DFT results

monoclinic Sn2S3Te [Pm, monoclinic] / r2SCAN+rVV10 (remark: doubtful: it includes the strain energy of another functional's geometry) / formation enthalpy: -0.43 eV per atom
monoclinic Cs2Li2PaSe4 [C2/m, monoclinic] / r2SCAN+rVV10 / C11: 61.1 GPa / C12: 14.8 GPa / C13: 20.6 GPa / C22: 63.7 GPa / C23: 19.6 GPa / C33: 49.1 GPa
monoclinic K3BiCl6 [P21/c, monoclinic] / r2SCAN+rVV10 / volume: 30.7 A^3/atom
tetragonal MgZrPt2Sb2 [I-42d, tetragonal] / HSE06 + SOC / thermopower S (undoped, T = 300 K): -35 uV/K / thermopower S (undoped, T = 600 K): 43 uV/K / thermopower S (undoped, T = 900 K): 97 uV/K
tetragonal NaInTe2 [I4/mcm, tetragonal] / r2SCAN+rVV10 and r2SCAN / mean LO phonon frequency ωLO: 16 meV
La3Ni3Ir [Cmcm] / r2SCAN meta-GGA / real part of the relative permittivity at 633 nm: 2.0 / imaginary part of the dielectric function at 633 nm: 26
Ba2Cu2Cd2S5 [C2/m] / r2SCAN meta-GGA / m*_DOS (electrons): 0.30 m₀ / effective density of states in the conduction band at room temperature: 4.1e+18 cm^-3 / ΔE to next CB: 0.76 eV / valence-band hole effective mass: 1.0 m₀ / mh* (DOS): 1.3 m₀ / effective density of states in the valence band at room temperature: 3.7e+19 cm^-3
monoclinic Cr2VSe4 [C2/m, monoclinic] / r2SCAN shifted to the HSE06 gap / long-wavelength refractive index: 3.29 / optical permittivity ε_opt: 10.9 / n(589 nm): 4.13 / birefringence Δn at long wavelengths: 0.076 / optical birefringence at 589 nm: 0.597 / threshold energy for direct absorption of 1 per micrometer: 1.59 eV
tetragonal Pt2RhSb [P4/mmm, tetragonal] / r2SCAN meta-GGA / Drude plasma frequency: 2.84 eV / Fermi velocity vF (rms): 3.18 ×10⁵ m/s / ρλ: 20.4 ×10⁻¹⁶ Ω m² / minimum plasma frequency: 2.83 eV / largest intraband plasma frequency: 2.84 eV / ρλ along the most favorable axis: 19.5 ×10⁻¹⁶ Ω m²
triclinic CsKSiO3 [P-1, triclinic] / r2SCAN meta-GGA / distance to the convex hull: 28 meV/atom / atomization energy per atom: 4.94 eV per atom / crystallographic density Dx: 3.66 g cm⁻³
trigonal In2GaNSb2 [P3m1, trigonal], -1.5% biaxial strain in the (11-20) plane / DFT (PBEsol) / volume: 25.2 A^3/atom
rhombohedral YSF [R-3m, rhombohedral] / r2SCAN meta-GGA / S-site Vzz: 1.25 ×10²¹ V/m² / quadrupole asymmetry parameter for sulfur: 0.00 / S quadrupolar coupling constant CQ (absolute value): 2.10 MHz / highest NQR transition frequency for S: 1.05 MHz / F-site Vzz: -2.13 ×10²¹ V/m² / quadrupole asymmetry parameter for fluorine: 0.00
orthorhombic RuCoCu2Al2 [Fmm2, orthorhombic] / vdW-DF / DOS within ~0.2 eV of EF: 0.771 states/eV per atom / spin polarization near EF: -16.37 % / largest local spin magnetic moment μ_spin: 1.423 μB
tetragonal AlGaPN [I-4m2, tetragonal] / DFT-LDA / volume: 12.6 A^3/atom
orthorhombic BaSi6 [Cmcm, orthorhombic] / r2SCAN meta-GGA / ħω_p,a: 6.7 eV / plasma energy ħω_p in the b direction: 2.6 eV / plasma energy along the c axis: 2.3 eV
monoclinic Ba2NbO(PO4)2F [P21, monoclinic] / r2SCAN meta-GGA / electron effective mass m*: 3.00 m₀
monoclinic YLuSi2O7 [C2, monoclinic] / r2SCAN meta-GGA / average high-frequency dielectric constant: 3.083 / n_avg (long-wavelength limit, mean over directions): 1.756
monoclinic In8TeS2Se5 [Pm, monoclinic], two-dimensional crystal, 2 layers / HSE06+D3 (remark: doubtful) / valence band maximum below the vacuum level: 5.97 eV
benitoite-type BaTiSi3O9, at 300 K / r2SCAN meta-GGA / phonon frequency below which 50% of the heat is carried: 78 cm^-1 / phonon frequency below which 90% of the heat is carried: 337 cm^-1
monoclinic ZrTiSe4 [C2/m, monoclinic], two-dimensional crystal, 1 layer / HSE06+D3(BJ) / computed energy band gap: 0.55 eV
ZnSeO3 [Pnma], electrons / HSE06 + SOC / S at carrier concentration 1e+18 cm⁻³ and T = 900 K: -743 uV/K / S at carrier concentration 1e+19 cm⁻³ and T = 900 K: -544 uV/K / S at carrier concentration 1e+20 cm⁻³ and T = 900 K: -348 uV/K / S at carrier concentration 1e+21 cm⁻³ and T = 900 K: -163 uV/K
monoclinic KNaZnO2 [C2/c, monoclinic] / r2SCAN meta-GGA / C46: 8.8 GPa
cubic Cs2GeF6 [Fm-3m, cubic] / HSE06 hybrid DFT / computed direct band gap: 8.75 eV
orthorhombic La4SbN2 [Cmcm, orthorhombic] / HSE06 hybrid DFT / formation enthalpy: -1.17 eV per atom
Co2Pd2Pt [Immm] / r2SCAN meta-GGA / magnitude of ms(Co) with SOC: 2.23 μB / magnitude of ms(Pd) with SOC: 0.32 μB / magnitude of ms(Pt) with SOC: 0.40 μB / total spin magnetization with SOC: 5.22 μB per formula unit
tetragonal BaRhSn [P4/nmm, tetragonal] / r2SCAN meta-GGA / ρ × λ (worst axis): 25.0 ×10⁻¹⁶ Ω m²
NaAg2Cl3 [I4/mmm] / HSE06 hybrid DFT / unit-cell parameter a: 3.974 Å / lattice constant c: 16.83 Å / crystallographic density Dx: 4.311 g cm⁻³ / mean nearest-neighbor separation: 2.797 Å / minimum interatomic distance: 2.794 Å
non-crystalline gallium indium tungsten oxide (Ga0.66In0.17W0.17O1.755) / r2SCAN+rVV10 (remark: a learned potential made the glass) / dens.: 5.753 g cm⁻³ / E: 88.466 GPa / avg. CN of cations: 4.760 / average distance between bonded atoms: 1.920 Å / formation energy per atom: -2.015 eV per atom
tetragonal CuBe2GaSe4 [I-42m, tetragonal] / r2SCAN meta-GGA / r2SCAN-calculated gap in the absence of spin-orbit effects: 2.01 eV
tetragonal Ba4As2O(001) with a cubic SrO(100) overlayer / r2SCAN+rVV10 with HSE06 band edges / ΔEv (SrO relative to Ba4As2O): -2.28 eV / ΔEc (SrO relative to Ba4As2O): 1.36 eV
tetragonal HfRu2IrB [P4/mmm, tetragonal] / r2SCAN meta-GGA / Hf 5d electron count per atom (filled states): 2.7 / DOS-weighted average of E − EF over occupied Hf 5d states: -3.00 eV / Ru 4d electron count per atom (filled states): 7.3 / DOS-weighted average of E − EF over occupied Ru 4d states: -2.81 eV / Ir 5d electron count per atom (filled states): 7.8 / DOS-weighted average of E − EF over occupied Ir 5d states: -3.72 eV
rhombohedral Cu6Zn8Si [R-3, rhombohedral] / r2SCAN meta-GGA / volume: 14.0 A^3/atom